trigonal ordered MgSe₀.₅S₀.₅ (space group No. 156) was studied in r2SCAN, where its elastic compliance sum S11 + S12 at 0 K equals 11.1 1/TPa, its elastic compliance S13 at 0 K equals -5.06 1/TPa and its elastic compliance S33 at 0 K equals 17.0 1/TPa.
Substitutional Si on the Hf site paired with substitutional La on the Hf site in ordered Hf₀.₅Zr₀.₅O₂ (space group No. 7) (modeled as an ordered alloy) was studied in PBE0 (remark: La_Hf–Si_Hf(-1) can rearrange into a lower defect), where its (0/−1) acceptor level above the valence band equals 1.52 eV.
A native O interstitial in monoclinic WO₃ (space group No. 14) was studied in r2SCAN with HSE06 band edges (remark: further charges may be stable), where its (+2/0) transition level above the valence band equals 1.62 eV, its (+2/0) transition level below the conduction band equals 1.28 eV, its (0/−2) transition level above the valence band equals 2.58 eV and its (0/−2) transition level below the conduction band equals 0.32 eV.
Within r2SCAN, tetragonal PbAu₂Ti₃ (space group No. 123) is found to have a volume of 18.6 Å³ per atom.
Within r2SCAN, the (100) facet of monoclinic Al₂Sr₂Si₃ (space group No. 12) is found to have a vacuum work function of 2.24 eV.
Within r2SCAN, Sc2Ir5GaSi2 (space group P4/mbm) is found to have a Sc-3d N(EF) per eV per Sc atom of 0.29, an Ir-5d N(EF) per eV per Ir atom of 0.23, a Ga-4s N(EF) per eV per Ga atom of 0.045, a Ga-4p N(EF) per eV per Ga atom of 0.11 and a Si-3p N(EF) per eV per Si atom of 0.12.
Within r2SCAN+rVV10, hexagonal SnLa₃N (space group No. 194) is found to have a Sn 5p orbital occupancy per atom of 3.0, an occupied Sn 5p band center relative to the Fermi level of -1.73 eV, a N 2p orbital occupancy per atom of 3.8 and an occupied N 2p band center relative to the Fermi level of -3.47 eV.
monoclinic Au₆AgCu₂ (space group No. 12) was studied in r2SCAN, where its bare conduction-electron plasma energy Ep equals 7.96 eV, its smallest eigenvalue of the unscreened plasma frequency tensor equals 7.43 eV, its quasi-static Q_LSPR (−ε1/ε2) at 633 nm equals 1.7, its solar energy absorption of an opaque layer equals 21 %, its luminous transmittance of a 10 nm thick film equals 47 % and its hyperbolic window width equals 0.00 eV.
Within r2SCAN, rhombohedral ordered Cd₀.₅Zn₀.₅Se₀.₅Te₀.₅ (space group No. 160) (cell parameters taken from HgZnSeTe) is found to have a min. optical phonon freq. at Γ (imag. as negative) of 37.05 cm-1.
monoclinic CsHS (space group No. 11) (+1% (010) biaxial strain, out-of-plane dimension fixed) was studied in r2SCAN (remark: without LO-TO splitting), where its highest optical phonon frequency at Γ equals 2661 cm-1.
Within r2SCAN, HfZr6Rh2 (space group C2/m) is found to have a second-order elastic constant C44 of 30.1 GPa, a second-order elastic constant C55 of 47.0 GPa, a second-order elastic constant C66 of 47.8 GPa, a second-order elastic constant C15 of -8.5 GPa, a second-order elastic constant C25 of -8.6 GPa and a second-order elastic constant C35 of 4.8 GPa.
tetragonal IrReTa (space group No. 141) was studied in r2SCAN, where its magnetic moment equals 0.00 μ_B/atom.
Ruddlesden-Popper Fe₂Sr₃O₆ (applied [001]–[110] shear of +3%) was studied in r2SCAN (remark: not the ground state; without LO-TO splitting), where its highest optical phonon frequency at Γ equals 618 cm-1.
Within r2SCAN+rVV10, monoclinic C₃H₃KO₃ (space group No. 14) is found to have an E_above_hull of 174 meV atom⁻¹, an atomization energy per atom of 4.86 eV atom⁻¹ and a D_calc of 1.74 g/cc.
Within r2SCAN with HSE06 band edges, Y₃Ag on a-Al₂O₃ (remark: a learned potential made the glass; doubtful) is found to have a p-type Schottky barrier of 4.86 eV.
Within r2SCAN, Ti2B3 (space group Cmcm) is found to have a formation energy from the elements of -1.03 eV atom⁻¹.
Within r2SCAN + SOC, Sr3Zr2O7 (space group I4/mmm) is found to have a VB spin splitting of 0.00 meV, a spin-splitting parameter α of the valence band of 0.00 eV Å, a spin-splitting energy ΔE (CB) of 0.00 meV and a linear spin-splitting coefficient of the conduction band of 0.00 eV Å.
La3Sn4 (space group Cmcm) was studied in r2SCAN, where its λ_dip (reflectance) equals 410 nm and its reflectivity at the dip equals 46 %.
Within r2SCAN, orthorhombic Al₂BiLaO₆ (space group No. 44) is found to have a low-frequency dielectric constant of 55.2.
Within r2SCAN, hexagonal SnPt₂Gd (space group No. 194) is found to have a N(EF) including spin-orbit coupling of 0.45 per eV per atom.
The (010) surface of Ca3YAlTi3O12 (space group Pc) was studied in r2SCAN, where its γ_surf equals 1.34 J/m².
Within r2SCAN, PuCd3 (space group Pm-3m) (remark: not the ground state) is found to have a volume of 25.1 Å³ per atom.
Within r2SCAN, BaCaRu2Si2 (space group P4mm) is found to have a Fermi-level density of states of 0.49 per eV per atom.
Within HSE06, monoclinic NpNa₃F₇ (space group No. 8) is found to have a calculated band gap Eg of 4.20 eV.
Within r2SCAN, antipolar orthorhombic ZrO₂ is found to have a vibrational Helmholtz energy A_vib at 50 K of 69 meV atom⁻¹, a vibrational Helmholtz energy A_vib at 100 K of 69 meV atom⁻¹, a vibrational Helmholtz energy A_vib at 200 K of 62 meV atom⁻¹, a vibrational Helmholtz energy A_vib at 298 K of 48 meV atom⁻¹, a vibrational Helmholtz energy A_vib at 600 K of -31 meV atom⁻¹ and a vibrational Helmholtz energy A_vib at 1000 K of -190 meV atom⁻¹.
Within r2SCAN+rVV10, K3IBr2 (space group P-3m1) is found to have an effective hole mass parallel to the ab plane of 1.9 m_e.
Within r2SCAN+U, monoclinic Cu₂LaO₄ (space group No. 15) (remark: the magnetic order is undecided) is found to have a max. atomic moment of 0.63 μ_B, a net magnetization of 0.14 T and a lowest energy among non-FM spin configurations, referenced to FM of 0.9 meV per magnetic atom.
Within r2SCAN shifted to the HSE06 gap, monoclinic PuMnNa₂S₄ (space group No. 10) is found to have a n (λ = 589 nm, E at 7° to a) of 2.18, a n (λ = 589 nm, E nearly ⊥ ab) of 2.32 and a refractive index n along [010] at λ = 589 nm of 2.54.
Within LDA, rhombohedral ordered Hg₀.₂Cd₀.₈Se₀.₂Te₀.₈ (space group No. 160) (biaxially strained by +1.5% in the (0001) plane) is found to have a strain energy per atom of 3.534 meV atom⁻¹ and a mean in-plane stress (negative in compression) of 1.156 GPa.
Within r2SCAN+rVV10, orthorhombic CdHoCsTe₃ (space group No. 63) is found to have a Cs 5p orbital occupancy per atom of 6.0, an occupied Cs 5p band centre relative to the VBM of -8.57 eV, a Ho 5d orbital occupancy per atom of 1.9, a Cd 4d orbital occupancy per atom of 10, an occupied Cd 4d band centre relative to the VBM of -8.57 eV and a Te 5s orbital occupancy per atom of 1.8.
orthorhombic ZnK₂Se₂ (space group No. 72) was studied in r2SCAN+rVV10, where its volume equals 28.7 Å³ per atom.
Within r2SCAN+D3(BJ), a sheet of Sn2ZnO3 (space group Pmmn) (1 layer) is found to have an energy of cleavage of 0.30 J/m².